Calculated properties

At the DFT-PBEsol level, Mg4ZnSe5 (I-4m2) shows a V/N of 25.4 Å^3/atom.
According to DFT-HSE06, C8H7CoN3O2S2 (P-1) has a calculated band gap Eg of 3.56 eV.
According to HISS, In2Sc4AsTe (Cmmm) has a lowest zone-center optical phonon frequency (negative if imaginary) of 65.74 cm⁻¹.
At the r²SCAN with spin–orbit coupling level, gray As (R-3m) (remark: The undoped crystal's own electrons and holes change the coefficient by 10 μV/K or more up to 10²⁰ per cm³ at 300 K, up to 10²¹ at 600 K and up to 10²¹ at 900 K, and the second set's often at heavier doping and lower temperature too. Those values hang on the overlap, and on giving electrons and holes the same relaxation time. r2SCAN can close a real gap. HSE06 gives these bands no gap) shows an intrinsic Seebeck coefficient at room temperature of 12 μV K⁻¹, an intrinsic Seebeck coefficient at 600 K of 18 μV K⁻¹ and an intrinsic Seebeck coefficient at 900 K of 17 μV K⁻¹.